When Al3Ag7Ca2 (P2/m) is calculated with r2SCAN meta-GGA, the energy above hull is 1 meV/atom, the cohesive energy is 3.17 eV/atom, the states at Fermi level is 0.41 per eV per atom, the unenhanced Sommerfeld coefficient is 11.5 mJ/(mol K²) and the density is 6.40 g/cm³.
We ran r2SCAN meta-GGA on Ir5Sr2Ge4 (Fmmm) and found that its energy above hull is 67 meV/atom, its cohesive energy is 5.56 eV/atom, its states at Fermi level is 0.38 per eV per atom, its unenhanced Sommerfeld coefficient is 9.8 mJ/(mol K²), its density is 11.3 g/cm³ and its formation energy with spin-orbit coupling is -0.564 eV/atom.